Simulation summary

## TiFeCsSe3 (space group P21/m, no. 11)
r²SCAN+rVV10 results
zz component of the Ti electric-field-gradient tensor in its principal axis system: -2.55 ×10²¹ V/m²
quadrupole asymmetry parameter for titanium: 0.18
magnitude of CQ(Ti): 15.2 MHz
frequency of the uppermost Ti NQR line: 3.25 MHz

## ScTe (scandium monotelluride) (space group P63/mmc, no. 194)
HSE06 results
calculated band gap: 0.00 eV